First-principles data

Q: What does r²SCAN+U give for Zn₂VO₄ in Imma, no. 74?
A: The MFP above which phonons contribute half of κL at room temperature from the Boltzmann transport equation with r²SCAN+U is 52.4 nm and the 4-phonon to total scattering rate ratio τ_4ph⁻¹/τ_tot⁻¹ for heat-carrying modes (phonon BTE, r2SCAN+U, 300 K) is 8.3 %.